Simulation summary

r²SCAN with spin–orbit coupling gives Zr3MnRh2 [Cmmm] a spin magnetisation of 0.25 T.

r²SCAN with spin–orbit coupling gives Fe₆Zn₂Ga [#12] a spin magnetisation of 1.58 T.